Computed values

When monoclinic W<sub>2</sub>MgCdO<sub>8</sub> [P2, No. 3] is calculated with LDA, the unit cell volume is 137.2 Å³ and the number of formula units Z is 1.

We ran r²SCAN+rVV10 on tetragonal LaSb<sub>2</sub>Se [P4/nmm, No. 129] and found that its conventional cell volume is 223.8 Å³ and its number of atoms in the cell is 8.